Simulation summary

Crystal, Symmetry, Functional, Result
tetragonal Mg2PdIn8, No. 123, DFT-r2SCAN, ρ × λ (worst axis) 15.3 ×10⁻¹⁶ Ω m²
tetragonal Sr2Pd4Ga3Ge, No. 115, DFT-r2SCAN, ρ × λ (worst axis) 29.5 ×10⁻¹⁶ Ω m²
tetragonal Co3PtAl4, No. 123, DFT-r2SCAN, ρ × λ (worst axis) 23.3 ×10⁻¹⁶ Ω m²; spin polarization of the current 0.0 %
tetragonal CaNiIrGe2, No. 119, DFT-r2SCAN, ρ × λ (worst axis) 14.7 ×10⁻¹⁶ Ω m²; spin polarization of the current 14 %
Fe4Zn, Fmmm, DFT-r2SCAN, ρ × λ (worst axis) 17.4 ×10⁻¹⁶ Ω m²; spin polarization of the current 58 %
Pd12PtIn3, P4/mmm, DFT-r2SCAN, ρ × λ (worst axis) 19.8 ×10⁻¹⁶ Ω m²
Sm2Co15Ga2, R-3m, DFT-r2SCAN, ρ × λ (worst axis) 18.8 ×10⁻¹⁶ Ω m²; spin polarization of the current 60 %
monoclinic BaAg2In2, No. 15, DFT-r2SCAN, ρ × λ (worst axis) 22.2 ×10⁻¹⁶ Ω m²
trigonal Y2Rh12P7, No. 147, DFT-r2SCAN, ρ × λ (worst axis) 34.1 ×10⁻¹⁶ Ω m²
tetragonal La2SnO2, No. 139, DFT-r2SCAN, ρ × λ (worst axis) 232 ×10⁻¹⁶ Ω m²
tetragonal Pd7SnSb2Te2, No. 139, DFT-r2SCAN, ρ × λ (worst axis) 81.2 ×10⁻¹⁶ Ω m²
hexagonal Hf5Ir3, No. 193, DFT-r2SCAN, ρ × λ (worst axis) 29.4 ×10⁻¹⁶ Ω m²
hexagonal Zr3Ti3NiSb2, No. 189, DFT-r2SCAN, ρ × λ (worst axis) 75.7 ×10⁻¹⁶ Ω m²
MgAg3Au, Cmcm, DFT-r2SCAN, ρ × λ (worst axis) 13.4 ×10⁻¹⁶ Ω m²
tetragonal Y2Cu4Ga3Al, No. 115, DFT-r2SCAN, ρ × λ (worst axis) 12.7 ×10⁻¹⁶ Ω m²
orthorhombic HfCoRhCu, No. 47, DFT-r2SCAN, ρ × λ (worst axis) 35.0 ×10⁻¹⁶ Ω m²; spin polarization of the current -38 %
LaPdAuSn, P-3m1, DFT-r2SCAN, ρ × λ (worst axis) 22.5 ×10⁻¹⁶ Ω m²
orthorhombic Cu2NiSe2, No. 72, DFT-r2SCAN, ρ × λ (worst axis) 20.9 ×10⁻¹⁶ Ω m²
hexagonal Ta7Ir6B8, No. 175, DFT-r2SCAN, ρ × λ (worst axis) 38.3 ×10⁻¹⁶ Ω m²
tetragonal AgSn2Se4, No. 82, r2SCAN+rVV10, ρ × λ (worst axis) 419 ×10⁻¹⁶ Ω m²
Eu2Pb, Pnma, DFT-r2SCAN, ρ × λ (worst axis) 304 ×10⁻¹⁶ Ω m²
tetragonal In8Bi, No. 139, DFT-r2SCAN, ρ × λ (worst axis) 10.9 ×10⁻¹⁶ Ω m²
orthorhombic ZrAu3, No. 59, DFT-r2SCAN, ρ × λ (worst axis) 20.2 ×10⁻¹⁶ Ω m²
La3Pt2Al9, Immm, DFT-r2SCAN, ρ × λ (worst axis) 36.1 ×10⁻¹⁶ Ω m²
orthorhombic LaRh2Ga5, No. 71, DFT-r2SCAN, ρ × λ (worst axis) 20.6 ×10⁻¹⁶ Ω m²
tetragonal FeRh4Zn2Sn, No. 123, DFT-r2SCAN, ρ × λ (worst axis) 25.3 ×10⁻¹⁶ Ω m²; spin polarization of the current 43 %
orthorhombic TaSe3, No. 59, r2SCAN+rVV10, ρ × λ (worst axis) 320 ×10⁻¹⁶ Ω m²
orthorhombic CaLa2Se3, No. 71, r2SCAN+rVV10, ρ × λ (worst axis) 27.8 ×10⁻¹⁶ Ω m²
hexagonal Ti6PdSb2, No. 189, DFT-r2SCAN, ρ × λ (worst axis) 66.4 ×10⁻¹⁶ Ω m²
orthorhombic Sc3PtN, No. 62, DFT-r2SCAN, ρ × λ (worst axis) 28.6 ×10⁻¹⁶ Ω m²
tetragonal Sr2RhPt3Ge4, No. 115, DFT-r2SCAN, ρ × λ (worst axis) 86.4 ×10⁻¹⁶ Ω m²; spin polarization of the current 7 %
monoclinic MgPd3Sn, No. 15, DFT-r2SCAN, ρ × λ (worst axis) 20.8 ×10⁻¹⁶ Ω m²